Computed values

1. Rh₃W (P6₃/mmc, hexagonal): PBEsol+DMFT electronic heat capacity coefficient 7.944 mJ/(mol K²)
2. Sn₂CoCu₄Ag (Pmm2, orthorhombic), +2% biaxial (010) strain at constant perpendicular cell length: PBEsol+DMFT electronic heat capacity coefficient 32.272 mJ/(mol K²)
3. WTiSi₄ (P4/nmm, tetragonal): PBEsol+DMFT electronic heat capacity coefficient 5.742 mJ/(mol K²)
4. Pd₂LaMgGe₂, thin film exposing the (10-10) face, thickness: approx. 8 Å, indexing: ordered cell, substitution: Ag for outermost Pd: PBEsol+DMFT electronic heat capacity coefficient 10.038 mJ/(mol K²)
5. Rh2InSn (P4/mmm): PBEsol+DMFT electronic heat capacity coefficient 4.904 mJ/(mol K²)
6. Al₆FeGe₂(10-10) surface (P-62m, hexagonal), 5.8 Å thick layer: PBEsol+DMFT electronic heat capacity coefficient 9.882 mJ/(mol K²)
7. FeMgIn3 (Pm-3m): PBEsol+DMFT (remark: not the ground state) electronic heat capacity coefficient 11.025 mJ/(mol K²)
8. Ni₃PtCuCo₂ (P-1, triclinic): PBEsol+DMFT electronic heat capacity coefficient 123.48 mJ/(mol K²)